Calculated properties

Ag2Zn3In3 (space group R32) / HSE06 hybrid DFT / volume of the unit cell (hexagonal axes, Z = 3): 467.4 Å³
AlCuTi<sub>2</sub> (space group P4/mmm, No. 123) / r2SCAN meta-GGA (remark: doubtful) / cell volume V: 60.79 Å³ / number of atoms in the cell: 4
Mo<sub>7</sub>Ti (space group P4/mmm, No. 123) / r2SCAN meta-GGA / cell volume: 124.8 Å³ / number of formula units Z: 1 / volume per atom: 15.60 Å³
fcc palladium / LAK / volume of the conventional unit cell (4 atoms): 65.42 Å³